Computed values

Q: What does r2SCAN give for a (01-15)-oriented surface of Ba₂MgB₆O₁₂ (R-3, rhombohedral) (terminated by 2 O, with O beneath, from the bulk band edges)?
A: The surface ionization energy is 6.83 eV.

Q: What does HSE06 give for a (10-1)-oriented surface of Sr₂InTaO₆ (P2₁/c, monoclinic) (O-terminated, with O and O beneath, from the bulk band edges)?
A: The surface ionization energy is 7.39 eV.

Task: estimate the r2SCAN result for a (111)-oriented surface of Heusler Ru₂TiSi (terminated by half a layer of Ti, with Ru beneath, from the bulk band edges).
Answer: surface ionization energy 3.00 eV

Q: What does r2SCAN give for a (100)-oriented surface of Au₂O₃ (Fdd2, orthorhombic)?
A: The surface ionization energy is 6.50 eV.

Task: estimate the r2SCAN result for a (21-31)-oriented surface of Y₆ZrO₁₂ (R-3, rhombohedral) (terminated by 3 O, with O beneath, from the bulk band edges).
Answer: surface ionization energy 6.04 eV

Q: What does r2SCAN+rVV10 give for a (10-1)-oriented surface of Rb₃SmP₂S₈ (P2₁, monoclinic) (Rb-terminated, with S beneath, from the bulk band edges) (remark: 4f levels left out)?
A: The surface ionization energy is 4.39 eV.

Task: estimate the r2SCAN result for the (101) surface of Na2PdCl4 (P4/ncc) (ending in Cl over Cl, from the bulk band edges).
Answer: surface ionization energy 6.34 eV

Task: estimate the r2SCAN result for a (110)-oriented surface of BeO (P4₂/mnm, tetragonal) (terminated by half a layer of Be₂O₂, with Be beneath, from the bulk band edges).
Answer: surface ionization energy 7.53 eV